{"compound": "Rh6CuNiAl4", "space_group": "I4/mmm", "system": "+2.4% biaxial strain in the (001) plane, other dimensions held", "method": "PBEsol+DMFT", "maximum dynamically screened moment of a d shell in the paramagnetic state [Bohr magnetons]": 0.828, "maximum short-time (τ = 0) d-shell moment [Bohr magnetons]": 1.161}
{"compound": "Ca1 Ge2 Ni2", "space_group": "I4/mmm", "method": "PBEsol+DMFT", "maximum dynamically screened moment of a d shell in the paramagnetic state [Bohr magnetons]": 0.071, "maximum short-time (τ = 0) d-shell moment [Bohr magnetons]": 0.978, "quasiparticle mass enhancement": 1.219}
{"compound": "O6 Ru1 Sr2 Zn1", "space_group": "I4/m", "method": "PBEsol+DMFT", "maximum dynamically screened moment of a d shell in the paramagnetic state [Bohr magnetons]": 1.444, "maximum short-time (τ = 0) d-shell moment [Bohr magnetons]": 2.111, "quasiparticle mass enhancement": 2.261}
{"compound": "B4 V3", "space_group": "Immm", "method": "PBEsol+DMFT", "maximum dynamically screened moment of a d shell in the paramagnetic state [Bohr magnetons]": 0.092, "maximum short-time (τ = 0) d-shell moment [Bohr magnetons]": 1.763, "quasiparticle mass enhancement": 1.182}
{"compound": "C2 Ge1 P1 Ti4", "space_group": "P-6m2", "system": "-1% uniaxial strain along [11-20]", "method": "PBEsol+DMFT", "maximum dynamically screened moment of a d shell in the paramagnetic state [Bohr magnetons]": 0.084, "maximum short-time (τ = 0) d-shell moment [Bohr magnetons]": 1.558, "quasiparticle mass enhancement": 1.104}
{"compound": "Ba1 Ga3 Rh1", "space_group": "I4mm", "method": "PBEsol+DMFT", "maximum dynamically screened moment of a d shell in the paramagnetic state [Bohr magnetons]": 0.047, "maximum short-time (τ = 0) d-shell moment [Bohr magnetons]": 1.125, "quasiparticle mass enhancement": 1.034}
{"compound": "F1 La1 P1 Rh1", "space_group": "P4/nmm", "system": "neutral lanthanum-on-rhodium antisite defect, 32-atom cell", "method": "PBEsol+DMFT", "maximum dynamically screened moment of a d shell in the paramagnetic state [Bohr magnetons]": 0.064, "maximum short-time (τ = 0) d-shell moment [Bohr magnetons]": 1.217}
{"compound": "Cs2 Ni3 S4", "space_group": "Fmmm", "system": "(1 1 0) surface plane, 7.6 Å film", "method": "PBEsol+DMFT", "maximum dynamically screened moment of a d shell in the paramagnetic state [Bohr magnetons]": 0.969, "maximum short-time (τ = 0) d-shell moment [Bohr magnetons]": 1.104}
{"compound": "CsMnOSe", "space_group": "P4/nmm", "method": "PBEsol+DMFT", "remark": "not the ground state", "maximum dynamically screened moment of a d shell in the paramagnetic state [Bohr magnetons]": 4.557, "maximum short-time (τ = 0) d-shell moment [Bohr magnetons]": 4.615}
{"compound": "YRu2CP", "space_group": "Cmcm", "method": "PBEsol+DMFT", "maximum dynamically screened moment of a d shell in the paramagnetic state [Bohr magnetons]": 0.047, "maximum short-time (τ = 0) d-shell moment [Bohr magnetons]": 1.494, "quasiparticle mass enhancement": 1.088}
{"compound": "ordered Na0.5Li0.5RuO3", "space_group": "C2", "method": "PBEsol+DMFT", "maximum dynamically screened moment of a d shell in the paramagnetic state [Bohr magnetons]": 0.381, "maximum short-time (τ = 0) d-shell moment [Bohr magnetons]": 1.722, "quasiparticle mass enhancement": 1.390}
{"compound": "Al1 Mn3 V2", "space_group": "Cmmm", "system": "+1.6% uniaxial strain along [100]", "method": "PBEsol+DMFT", "maximum dynamically screened moment of a d shell in the paramagnetic state [Bohr magnetons]": 1.105, "maximum short-time (τ = 0) d-shell moment [Bohr magnetons]": 2.305, "quasiparticle mass enhancement": 2.201}
{"compound": "Nb3NiO8", "space_group": "Cm", "system": "on the lattice of V3NiO8", "method": "PBEsol+DMFT", "maximum dynamically screened moment of a d shell in the paramagnetic state [Bohr magnetons]": 1.822, "maximum short-time (τ = 0) d-shell moment [Bohr magnetons]": 1.902}
{"compound": "B2 Co3 Gd1", "space_group": "P6/mmm", "method": "PBEsol+DMFT", "maximum dynamically screened moment of a d shell in the paramagnetic state [Bohr magnetons]": 0.127, "maximum short-time (τ = 0) d-shell moment [Bohr magnetons]": 1.419, "quasiparticle mass enhancement": 1.300}
{"compound": "Fe8 Mn3 Si5", "space_group": "Pm-3m", "system": "germanium atom occupying a silicon lattice site (site 3 of 3), 20% Ge", "method": "PBEsol+DMFT", "maximum dynamically screened moment of a d shell in the paramagnetic state [Bohr magnetons]": 2.817, "maximum short-time (τ = 0) d-shell moment [Bohr magnetons]": 3.122}
{"compound": "CoSn4", "space_group": "P4/nbm", "system": "+0.5% biaxial strain in the (001) plane", "method": "PBEsol+DMFT", "maximum dynamically screened moment of a d shell in the paramagnetic state [Bohr magnetons]": 0.127, "maximum short-time (τ = 0) d-shell moment [Bohr magnetons]": 1.365, "quasiparticle mass enhancement": 1.194}
{"compound": "Fe1 Mo1 Ta2", "space_group": "Fm-3m", "method": "PBEsol+DMFT", "maximum dynamically screened moment of a d shell in the paramagnetic state [Bohr magnetons]": 0.244, "maximum short-time (τ = 0) d-shell moment [Bohr magnetons]": 1.755, "quasiparticle mass enhancement": 1.256}
{"compound": "Ag2CuInS4", "space_group": "Aem2", "method": "PBEsol+DMFT", "maximum dynamically screened moment of a d shell in the paramagnetic state [Bohr magnetons]": 0.028, "maximum short-time (τ = 0) d-shell moment [Bohr magnetons]": 0.436, "quasiparticle mass enhancement": 1.006}
{"compound": "1T-PdSe2", "space_group": "P-3m1", "method": "PBEsol+DMFT", "maximum dynamically screened moment of a d shell in the paramagnetic state [Bohr magnetons]": 0.037, "maximum short-time (τ = 0) d-shell moment [Bohr magnetons]": 0.960, "quasiparticle mass enhancement": 1.036}
{"compound": "Au2 Co1 Ni2", "space_group": "I4mm", "method": "PBEsol+DMFT", "maximum dynamically screened moment of a d shell in the paramagnetic state [Bohr magnetons]": 1.511, "maximum short-time (τ = 0) d-shell moment [Bohr magnetons]": 1.813}
{"compound": "Te6 Ti1 W2", "space_group": "P-6m2", "method": "PBEsol+DMFT", "maximum dynamically screened moment of a d shell in the paramagnetic state [Bohr magnetons]": 0.117, "maximum short-time (τ = 0) d-shell moment [Bohr magnetons]": 1.557, "quasiparticle mass enhancement": 1.114}
{"compound": "In1 Ni3 Sc4", "space_group": "R-3m", "method": "PBEsol+DMFT", "maximum dynamically screened moment of a d shell in the paramagnetic state [Bohr magnetons]": 0.093, "maximum short-time (τ = 0) d-shell moment [Bohr magnetons]": 1.022, "quasiparticle mass enhancement": 1.169}
{"compound": "B2 Co1 O6 Sr2", "space_group": "C2/m", "system": "-1.5% biaxial strain in the (001) plane", "method": "PBEsol+DMFT", "maximum dynamically screened moment of a d shell in the paramagnetic state [Bohr magnetons]": 2.863, "maximum short-time (τ = 0) d-shell moment [Bohr magnetons]": 2.889}
{"compound": "Co1 Ni2 Pt1", "space_group": "P4mm", "system": "(1 1 0) surface plane, 3.7 Å film", "method": "PBEsol+DMFT", "maximum dynamically screened moment of a d shell in the paramagnetic state [Bohr magnetons]": 1.750, "maximum short-time (τ = 0) d-shell moment [Bohr magnetons]": 1.942}